Nb5AlC2 (Immm) | r2SCAN | volume of the unit cell (Z = 2) 234.4 Å³
CuRhTe4 (P2_1/c) | r²SCAN0 | volume of the unit cell (12 atoms) 281.0 Å³ | volume per atom 23.42 Å³
Ta2GeB (P6_3/mmc) | N12 | volume of the unit cell 114.8 Å³ | number of atoms in the cell 8 | volume per atom 14.35 Å³
WC-type NbN (P-6m2) | CHGNet 0.3.0 (machine-learned potential) | volume of the unit cell 22.23 Å³ | number of atoms in the cell 2
PbGe7 (Pmm2) | r2SCAN | volume of the unit cell 199.0 Å³ | number of formula units Z 1 | volume per atom 24.88 Å³
SrCu2In2 (I4/mmm) | BLYP | volume of the unit cell 242.1 Å³ | number of formula units Z 2
Y2CoAl4Ge2 (I4/mmm) | N12 | volume of the unit cell 318.1 Å³ | number of formula units Z 2 | volume per atom 17.67 Å³
Fe4Mo2O13 (R-3) | r2SCAN | volume of the unit cell (hexagonal axes, Z = 3) 739.9 Å³